Ir1 Mg2 Si1 (space group P63/mmc, #194)
functional: DFT-LDA
unit cell volume: 128.3 Å³
number of formula units Z: 2

AgHg2AlO4 (space group I-42m)
functional: r²SCAN
unit cell volume: 239.7 Å³
number of atoms in the cell: 16

Ge1 Sn1 (space group R-3m, #166)
functional: GFN1-xTB (tight binding)
unit cell volume (hexagonal axes): 343.6 Å³
number of formula units Z: 6
volume per atom: 28.64 Å³

La8BiS7 (space group Fm-3m)
functional: r²SCAN
unit cell volume: 1726 Å³
number of formula units Z: 4

rock-salt indium nitride (space group Fm-3m, #225)
functional: GGA-PBE
unit cell volume: 103.8 Å³
number of formula units Z: 4
volume per atom: 12.98 Å³

Cu1 Lu1 Si1 (space group P63mc, #186)
functional: GGA-PBEsol
unit cell volume: 99.78 Å³
number of formula units Z: 2

C13H10N2O4 (space group P-1, #2)
functional: r2SCAN+rVV10
unit cell volume: 541.7 Å³
number of atoms in the cell: 58

C2 O6 Ta1 (space group P-1, #2)
functional: r2SCAN+rVV10
unit cell volume: 239.6 Å³
number of formula units Z: 2
volume per atom: 13.31 Å³

Al1 As1 Ga1 P1 (space group Cm, #8)
functional: r²SCAN
unit cell volume: 517.0 Å³
number of formula units Z: 6
volume per atom: 21.54 Å³

Bi1 Br6 Fr1 (space group R-3, #148)
functional: SOGGA
unit cell volume (hexagonal axes, Z = 3): 836.3 Å³
volume per atom: 34.85 Å³

Ca1 Ge2 Ni1 O6 (space group C2/c, #15)
functional: HSE
unit cell volume: 474.4 Å³
number of formula units Z: 4

Al1 Gd1 Pb1 (space group Cmcm, #63)
functional: PBE+U
unit cell volume (24 atoms): 620.2 Å³
volume per atom: 25.84 Å³

F1 La3 Mo4 O16 (space group P-1, #2)
functional: r²SCAN
unit cell volume (48 atoms): 744.0 Å³
volume per atom: 15.50 Å³

palladium sulfate (PdSO4) (space group C2/c, #15)
functional: r²SCAN
unit cell volume: 340.6 Å³
number of formula units Z: 4

O6 Pb2 Sn1 Zr1 (space group Fm-3m, #225)
functional: GGA-PBE
unit cell volume: 572.6 Å³
number of atoms in the cell: 40
volume per atom: 14.31 Å³

Ta2Nb4C3 (space group P-3m1)
functional: DFT-LDA
unit cell volume: 121.0 Å³
number of formula units Z: 1
volume per atom: 13.45 Å³